DFT results

- Ge1 S2 (space group P4₂/nmc), 2D form, 1 ML: PBE+D3(BJ) cleavage energy 0.31 J/m2
- KFeTi2Se4 (space group R-3m): r²SCAN density 4.97 g/cm³, cohesive energy 4.23 eV/atom, states at Fermi level 0.498 per eV per atom
- Al2 P1 Sb1 (space group P3m1), biaxial ε_∥ = -3%, (0001) plane: PBEsol lowest optical phonon at the zone centre (negative if imaginary) 59.88 cm⁻¹
- Cs2HfTe3 (space group C2/m): r2SCAN+rVV10 density 4.81 g/cm³, energy above competing phases 62 meV/atom, cohesive energy 3.79 eV/atom
- beta-Li₅AlO₄, neutral V_Al, aluminum-rich environment: r²SCAN formation energy 11.80 eV
- Ir3 Li1 Sr2 (space group R-3m), without spin polarization: r²SCAN density 10.89 g/cm³, cohesive energy 4.69 eV/atom, states at Fermi level 1.15 per eV per atom
- GeBi2Te4, sheet: PBE0@PBE (remark: doubtful) theoretical smallest direct gap 2.054 eV
- Bi1 Cs3 F6 (space group Fm-3m): r²SCAN volume 25.7 Å³/atom
- 2H-CuCoO₂, temperature: 300: Boltzmann equation in PET-MAD, on a structure that the potential relaxed and DFT didn't share of the lattice thermal conductivity that is tunnelling between modes at 300 K by the Boltzmann equation in a learned potential 0.0 %, share of the heat-carrying phonons' scattering that is by four-phonon collisions at 300 K by the Boltzmann equation in a learned potential 7 %, free path beyond which half of the heat is carried at 300 K by the Boltzmann equation in a learned potential 152.2 nm
- Mo2 O5 (space group C2/c): r2SCAN+U largest atomic moment 1.09 μB, magnetisation 0.00 T, size of the spin polarisation at Fermi level 0.0 %, lead of parallel spins over the best other order -5 meV per magnetic atom
- TlI-type SnS: GW (G₀W₀@PBE) theoretical band gap 0.65 eV; vs measured: SnS (Pnma): band gap = 1.1 eV
- GaAs containing 10^19.62 Mg atoms/cm³, grown at 400 °C and anion richness 0.6 (0 = anion-poor, 1 = anion-rich): VASP (PBEsol with hybrid band edges) log10 of the holes per cm³ 17.75, log10 of the compensating charge per cm³ 19.14, supersaturation 0.440 eV
- B2 Ca3 Ni7 (space group R-3m): r²SCAN net magnetic moment 0.00 μB/atom
- As1 B3 (space group R3): HSE06 theoretical band gap 2.38 eV
- Al1 Cs2 H6 Tl1 (space group Fm-3m): PBE0 formation energy -0.15 eV/atom
- cubic ReO₃, pressurized to 20 GPa: PBEsol lowest optical phonon at the zone centre (negative if imaginary) 362.4 cm⁻¹
- Ga2AlAs3 (space group I-4m2): LDA volume 22.2 Å³/atom
- Cs2 Hg1 Te1 (space group Fm-3m): PBE+D3(BJ) lowest optical phonon at the zone centre (negative if imaginary) 33.54 cm⁻¹, mean electronic relative permittivity 6.265, long-wavelength refractive index (mean over directions) 2.503, birefringence (extraordinary less ordinary index) 0.000
- Cl6 Li1 V2 (space group Pnn2): r²SCAN density 2.85 g/cm³, cohesive energy 3.85 eV/atom, states at Fermi level 0.23 per eV per atom
- Pa3Co2Ge3 (space group Cmcm): r²SCAN density 11.48 g/cm³, cohesive energy 5.52 eV/atom
- Ir1 Ni1 Sc2 (space group Fm-3m): r²SCAN density 8.75 g/cm³, energy above competing phases -13 meV/atom, cohesive energy 5.78 eV/atom, states at Fermi level 0.54 per eV per atom
- Hg9 Te1 (space group P2₁): r²SCAN density 10.76 g/cm³, cohesive energy 0.66 eV/atom, states at Fermi level 0.15 per eV per atom
- As2 Mn1 Ti1(10-10) surface (space group P-3m1): RPBE adsorption energy of H by RPBE 0.00 eV
- Ag15 Gd4 In5 (space group R3m): r²SCAN volume 20.5 Å³/atom
- Al4 Ca1 Mg1 (space group P6₃mc): r²SCAN density 2.40 g/cm³, cohesive energy 3.20 eV/atom, states at Fermi level 0.43 per eV per atom
- K2 Pb2 Se2 Te1 (space group C2/c): r2SCAN+rVV10 density 5.01 g/cm³, cohesive energy 3.14 eV/atom
- SrHf3Sn5 (space group P6/mmm): r²SCAN density 8.37 g/cm³, energy above competing phases 148 meV/atom, cohesive energy 4.45 eV/atom, states at Fermi level 0.49 per eV per atom
- Br1 Cl1 Hf2 N2 (space group R3m), 2D form, 1 ML: PBE+D3(BJ) cleavage energy 0.30 J/m2
- Ca1 H6 Mg1 Rb2 (space group Fm-3m): r²SCAN net magnetic moment 0.00 μB/atom
- antifluorite Na2Se (space group Fm-3m), +1.5% uniaxial strain along [001]: PBEsol lowest optical phonon at the zone centre (negative if imaginary) 155.8 cm⁻¹, mean lattice thermal conductivity at 300 K 4.014 W/(m K), lattice thermal conductivity across the c axis at 300 K 4.000 W/(m K), lattice thermal conductivity along the c axis at 300 K 4.042 W/(m K), mean lattice thermal conductivity at 300 K with a single isotope of each element 4.055 W/(m K)
- Th2 Y2 Yb1 (space group R-3m): r²SCAN volume 33.0 Å³/atom
- ThCH (space group C2/m): r²SCAN density 9.16 g/cm³, cohesive energy 5.84 eV/atom, states at Fermi level 0.30 per eV per atom